With r2SCAN+rVV10, we obtain for LiBa2NpO6 (Fm-3m) a unit cell volume of 576.4 Å³ and a number of formula units Z of 4.
Calculations on Cu₂InGaS₄ (I4̄) with PET-OMat-S (machine-learned potential) yield a unit cell volume of 326.2 Å³ and a number of formula units Z of 2.
Calculations on Li₂CdSnTe₄ (I4̄2m) with HSE yield a unit cell volume (16 atoms) of 525.7 Å³.
With rVV10, we obtain for Rb2Mg2H4ClF (I4/mmm) a unit cell volume (Z = 2) of 323.7 Å³.
Calculations on Ta₄Os (I4/m) with PET-OMat-S (machine-learned potential) yield a unit cell volume of 173.4 Å³, a number of formula units Z of 2 and a volume per atom of 17.34 Å³.
Calculations on GaAl₅SbAs₅ (P3m1) with GGA-PBEsol yield a unit cell volume of 285.6 Å³ and a number of formula units Z of 1.
Calculations on Mg₂STe (P3m1) with CAM-B3LYP yield a unit cell volume of 111.0 Å³ and a number of formula units Z of 1.
Calculations on BaSn₂O₅ (Cmce) with HSE yield a unit cell volume of 930.6 Å³ and a number of formula units Z of 8.
With GGA-PBEsol, we obtain for UReO6 (P4/mmm) a unit cell volume of 123.8 Å³ and a number of formula units Z of 1.
With r²SCAN, we obtain for RbZnSbI₆ (P312) a unit cell volume of 409.5 Å³ and a number of formula units Z of 1.
With CHGNet 0.3.0+D3(BJ) (machine-learned potential), we obtain for orthorhombic SiSe2 (Ibam) a unit cell volume (12 atoms) of 311.7 Å³.
With r2SCANh, we obtain for Ba₈CuZn₇As₈F₈ (I4̄m2) a unit cell volume (Z = 2) of 1363 Å³ and a volume per atom of 21.29 Å³.
Calculations on BaCo2Si2 (P21/c) with r²SCAN yield a unit cell volume (Z = 4) of 361.0 Å³.
With r²SCAN, we obtain for Pb₃Zr₂SnO₉ (Cm) a unit cell volume (Z = 2) of 433.1 Å³.
Calculations on In₅P₄As (I4̄) with PBE+D3 yield a unit cell volume of 529.2 Å³, a number of formula units Z of 2 and a volume per atom of 26.46 Å³.
Calculations on AgAt (F4̄3m) with LDA+SOC yield a unit cell volume of 282.3 Å³ and a number of atoms in the cell of 8.
Calculations on Sn₂Ge (Fm3̄m) with r²SCAN yield a unit cell volume of 331.1 Å³ and a number of atoms in the cell of 12.
With DFT-LDA, we obtain for TaSi₄C₅ (P3m1) a unit cell volume of 109.0 Å³, a number of formula units Z of 1 and a volume per atom of 10.90 Å³.
Calculations on Fe2Pt3Co3 (P4mm) with GGA-PBEsol yield a unit cell volume of 100.1 Å³ and a number of formula units Z of 1.
Calculations on Sr₂La₂O₂S₃ (C2/m) with r²SCAN yield a unit cell volume of 456.0 Å³ and a number of formula units Z of 2.
With r2SCAN+U, we obtain for RbVP₂O₇ (P2₁/c) a unit cell volume of 603.2 Å³ and a number of atoms in the cell of 44.
With MS1, we obtain for SrPbH2O2ClBr (P3m1) a unit cell volume of 159.1 Å³, a number of atoms in the cell of 8 and a volume per atom of 19.89 Å³.
Calculations on Mg₂ZrTi₃O₁₀ (Cm) with GGA-PBEsol yield a unit cell volume of 378.2 Å³ and a number of formula units Z of 2.
With HSE, we obtain for SnBi₂HfO₆ (R3) a unit cell volume (hexagonal axes, 30 atoms) of 456.9 Å³ and a volume per atom of 15.23 Å³.